Q: What does GGA-PBE give for TaVS5 (space group Pm)?
A: The unit-cell volume is 155.5 Å³ and the number of atoms in the cell is 7.

Q: What does r²SCAN give for CuPd2In (space group Fm-3m)?
A: The volume of the unit cell is 244.3 Å³, the number of atoms in the cell is 16 and the volume per atom is 15.27 Å³.

Task: estimate the LDA result for TiSnSe4 (space group P2/m).
Answer: volume of the unit cell 136.1 Å³ and number of atoms in the cell 6

Task: estimate the r2SCAN+U+rVV10 result for SnVF4 (space group Pc).
Answer: unit-cell volume (Z = 12) 1040 Å³ and volume per atom 14.44 Å³

Task: estimate the GGA-PBEsol result for In3AlP3As (space group Amm2).
Answer: cell volume (16 atoms) 395.1 Å³

Q: What does GGA-PBEsol give for Ni3Ag2Ga (space group Cmmm)?
A: The cell volume (Z = 2) is 155.0 Å³.

Task: estimate the r²SCAN result for InGa3Al2N6 (space group R3).
Answer: conventional cell volume (hexagonal axes) 420.5 Å³ and number of formula units Z 3

Q: What does optB88-vdW give for SnSi3 (space group Fmm2)?
A: The unit-cell volume is 405.2 Å³ and the number of formula units Z is 4.

Task: estimate the r²SCAN result for Mn3Si4 (space group I4/mmm).
Answer: volume of the unit cell (Z = 2) 151.9 Å³

Task: estimate the r2SCAN+U result for Cr7(PO4)6 (space group P-1).
Answer: volume of the conventional unit cell (Z = 1) 404.8 Å³

Q: What does r2SCAN+rVV10 give for KTaSe2 (space group P6_3/mmc)?
A: The volume of the unit cell is 178.2 Å³, the number of atoms in the cell is 8 and the volume per atom is 22.28 Å³.

Q: What does HSE give for TaTi3Cu6Ga2 (space group Cm) (remark: doubtful)?
A: The unit cell volume (Z = 2) is 344.5 Å³ and the volume per atom is 14.36 Å³.

Q: What does r2SCAN+rVV10 give for LiCdBi (space group F-43m)?
A: The unit cell volume (Z = 4) is 316.7 Å³.

Task: estimate the GGA-PBE result for DyAgSb2 (space group P4/nmm).
Answer: cell volume 196.6 Å³ and number of atoms in the cell 8

Q: What does r²SCAN give for LiZnC (space group P-3m1)?
A: The cell volume (18 atoms) is 239.6 Å³.

Task: estimate the GGA-PBE result for Ba4BiAs (space group Cmcm).
Answer: cell volume V (24 atoms) 1014 Å³